First-principles data

| crystal | symmetry | case | method | remark | result |
|---|---|---|---|---|---|
| C3H18N3Na3O9S3 | R-3 | - | r2SCAN + spin-orbit coupling | - | valence-band spin splitting 0.00 meV; linear-in-k valence-band spin-splitting parameter 0.00 eV Å; SOC-induced conduction-band spin splitting 0.00 meV; conduction-band spin-splitting constant α 0.00 eV Å |
| Cu2NiS3 | Imm2 | - | r2SCAN | - | n(Cu 3d) per atom summed over filled states 9.5; occupied Cu 3d band centre relative to EF -2.63 eV; n(Ni 3d) per atom summed over filled states 8.5; occupied Ni 3d band centre relative to EF -2.59 eV; n(S 3p) per atom summed over filled states 4.8; occupied S 3p band centre relative to EF -3.84 eV |
| CuMn2(PO4)2 | P21/c | - | r2SCAN+U | - | atomic volume 12.0 Å3/atom |
| CuAgIrBr6 (copper silver iridium bromide) | R3 | - | r2SCAN+D3(BJ)-ATM | - | theoretical Eg 0.00 eV |
| CaGa2As2 (calcium gallium arsenide) | P63/mmc | nitrogen-on-arsenic substitution, at the allowed chemical potentials that minimize its formation energy | r2SCAN with HSE06 band edges | further charges may be stable | defect formation energy at mid-gap 1.60 eV |
| Ag3IF3 | C2/m | - | r2SCAN | - | shortest Ag–F bond length 2.29 angstrom; shortest Ag–I bond length 2.84 angstrom |
| GaWMoO6 (gallium tungsten molybdenum oxide) | Pc | - | r2SCAN+U | - | lattice vibrational free energy at 50 K 71 meV atom⁻¹; lattice vibrational free energy at 100 K 70 meV atom⁻¹; lattice vibrational free energy at 200 K 63 meV atom⁻¹; lattice vibrational free energy at 298 K 48 meV atom⁻¹; lattice vibrational free energy at 600 K -31 meV atom⁻¹; lattice vibrational free energy at 1000 K -190 meV atom⁻¹ |
| Hf2Ni12Si7 (hafnium nickel silicide) | P-3 | - | r2SCAN | - | shear modulus 73.8 GPa; modulus of elasticity 197 GPa; Poisson's ratio ν 0.33; ρ 8.21 g/cc; bulk modulus of elasticity 197 GPa; universal elastic anisotropy index 0.62 |
| intermetallic V4MnGa | P4/mmm | - | r2SCAN | - | reflectivity at 450 nm 54 %; reflectivity at 550 nm 54 %; reflectivity at 633 nm 54 %; reflectivity at 650 nm 54 % |
| BaYF5 (barium yttrium fluoride) | P4/mmm | -2.25% (001) biaxial strain | LDA | - | direction-averaged optical dielectric constant 2.728; direction-averaged n(0) 1.652; ne − no -0.021 |
| Mn2Ge3O8 | C2/m | - | HSE06 | - | theoretical minimum direct band gap 3.28 eV; theoretical band gap including spin-orbit coupling 3.27 eV |
| BaTaS3 (barium tantalum sulfide) | P63/mmc | - | r2SCAN | - | imaginary part of the interband dielectric function at 3 eV 7.4; imaginary part of the interband dielectric function at 5 eV 6.9 |
| intermetallic PdAu2Zn2 | R-3m | at 3 gigapascals | SevenNet-0 (machine-learned potential) | - | atomic volume 15.5 Å3/atom |
| BaPbBr4 (barium lead bromide) | P4/mmm | - | r2SCAN+rVV10 shifted to the HSE06 gap | - | refractive index in the long-wavelength limit 2.03; high-frequency dielectric constant ε∞ 4.11; n(589 nm) 2.10; birefringence Δn at long wavelengths 0.009; Δn(589 nm) 0.013; reciprocal dispersive power 19 |
| intermetallic YAu4Al3 | P4/mmm | - | r2SCAN | - | average Bader volume of Y 16.8 Å³; average Bader volume of Au 26.7 Å³; average Bader volume of Al 8.7 Å³ |
| Tl4Zr3Te8 (thallium zirconium telluride) | P4132 | - | r2SCAN+rVV10 | - | atomic volume 34.0 Å3/atom |